DFT results

r²SCAN predicts that a neutral vacancy on the oxygen sublattice in Ruddlesden-Popper Ca$_{4}$O$_{10}$Ti$_{3}$ (site 8c at 0.07 0.52 0.57, O-rich) has a formation energy of 5.39 eV.

r²SCAN predicts that Te substituting for P (site 3 of 4) in In5AlP4As2 (Pm) (1 in 16) (remark: doubtful) has a substitution energy of 0.86 eV.